According to r2SCAN+rVV10, Mg2InBi2 (P21/m) has an electrons per atom (filled shells, In 5s) of 1.5, a band centre from the Fermi level (filled shells, In 5s) of -4.60 eV, an electrons per atom (filled shells, In 5p) of 1.8, an electrons per atom (filled shells, Bi 6s) of 1.8, a band centre from the Fermi level (filled shells, Bi 6s) of -10.80 eV and an electrons per atom (filled shells, Bi 6p) of 4.1. At the r²SCAN level, monoclinic HfTi2NiPd3As4 (Pm, no. 6) shows a formation energy of -0.76 eV per atom. At the PET-OMat-S (machine-learned potential) level, monoclinic Cd4Al2AsPN8 (Pm, no. 6) shows a volume of 12.9 Å³ per atom. According to r2SCAN+rVV10, 1T-TaTe2 (P-3m1, no. 164) has a formation energy of -0.39 eV per atom.